- wurtzite BeTe (space group P63mc): r²SCAN frequency of the most intense Raman mode 453 cm⁻¹, percentage of the total Raman spectral area in the strongest line 37, Raman efficiency (strongest line) 220 ×10⁻⁹ per cm per sr, total Raman scattering efficiency S 580 ×10⁻⁹ per cm per sr, average electronic dielectric constant 6.83 [experimental value: BeTe (zinc blende, F-43m): electronic permittivity 7 (298 K, infrared reflection)]
- tetradymite-type Bi$_2$TeSe$_2$: r2SCAN+rVV10 and r2SCAN frequency of the most intense Raman mode 135 cm⁻¹, percentage of the total Raman spectral area in the strongest line 39, Raman efficiency (strongest line) 110000 ×10⁻⁹ per cm per sr, total Raman scattering efficiency S 280000 ×10⁻⁹ per cm per sr, average electronic dielectric constant 18.77
- PdGeS3 (space group C2/m): r2SCAN+rVV10 and r2SCAN frequency of the most intense Raman mode 134 cm⁻¹, percentage of the total Raman spectral area in the strongest line 18, Raman efficiency (strongest line) 3200 ×10⁻⁹ per cm per sr, total Raman scattering efficiency S 18000 ×10⁻⁹ per cm per sr, average electronic dielectric constant 7.17
- Ba$_2$WO$_3$F$_4$ (space group Cc, no. 9): r²SCAN frequency of the most intense Raman mode 937 cm⁻¹, percentage of the total Raman spectral area in the strongest line 34, Raman efficiency (strongest line) 150 ×10⁻⁹ per cm per sr, total Raman scattering efficiency S 440 ×10⁻⁹ per cm per sr, average electronic dielectric constant 2.99
- Mg$_2$AlSbO$_6$ (space group R3, no. 146): r²SCAN frequency of the most intense Raman mode 741 cm⁻¹, percentage of the total Raman spectral area in the strongest line 66, Raman efficiency (strongest line) 170 ×10⁻⁹ per cm per sr, total Raman scattering efficiency S 260 ×10⁻⁹ per cm per sr, average electronic dielectric constant 3.38
- alpha-Bi$_2$O$_2$(SeO$_3$) (space group Aem2, no. 39): r2SCAN+rVV10 and r2SCAN frequency of the most intense Raman mode 817 cm⁻¹, percentage of the total Raman spectral area in the strongest line 14, Raman efficiency (strongest line) 330 ×10⁻⁹ per cm per sr, total Raman scattering efficiency S 2400 ×10⁻⁹ per cm per sr, average electronic dielectric constant 4.78
- InAlO$_3$ (space group R-3, no. 148): r²SCAN frequency of the most intense Raman mode 693 cm⁻¹, percentage of the total Raman spectral area in the strongest line 55, Raman efficiency (strongest line) 140 ×10⁻⁹ per cm per sr, total Raman scattering efficiency S 250 ×10⁻⁹ per cm per sr, average electronic dielectric constant 3.78
- MgTiIrGa (space group F-43m): r²SCAN frequency of the most intense Raman mode 214 cm⁻¹, percentage of the total Raman spectral area in the strongest line 98, Raman efficiency (strongest line) 4100 ×10⁻⁹ per cm per sr, total Raman scattering efficiency S 4200 ×10⁻⁹ per cm per sr, average electronic dielectric constant 19.38